Simulation summary

BaAsSe2F (space group P-1) by DFT-HSE06 -> calculated energy gap 2.18 eV
TbP (space group Fm-3m, cubic) by DFT-HSE06 (remark: 4f levels left out) -> calculated energy gap 0.00 eV
C2H7N3S2 (space group P-1), at 2 GPa by r²SCAN+D3(BJ) -> calculated energy gap 1.56 eV
AgCdAlTe3 (space group Cm, monoclinic) by G0W0 with spin-orbit coupling -> calculated energy gap 1.46 eV